DFT results

RuNi7Si8 [Cm] / PET-OMat-S (machine-learned potential) (remark: without LO-TO splitting) / ω_max(Γ): 434 1/cm
Rh2Ga3 [I4/mmm] / r2SCAN / N(EF): 0.59 per eV per atom
Sc3HfN4 [Cmmm] / r2SCAN+rVV10 / net magnetization: 0.0 μB per atom
ZrRhIn2 [Cmcm] / r2SCAN / V/N: 20 Å³ per atom
CuAlTeS (11-1) [Cc], Cu termination above S and Cu, from the bulk band edges / r2SCAN / conduction band minimum below the vacuum level: 3.3 eV
ordered CuIn0.5Al0.5Se2 [I-42m], Se monovacancy, growth conditions giving the lowest defect formation energy / r2SCAN with HSE06 band edges (remark: further charges may be stable) / ΔEf(q = 0) with the Fermi energy at the VBM: 1.93 eV
Sc11Pd4Ga9 [Cmmm] / r2SCAN / net magnetization: 0.009 T / spin polarization at EF: 2 %
Zr3Fe4Sn4 [Pnma] / r2SCAN / electronic density of states N(EF) with SO coupling: 0.47 per eV per atom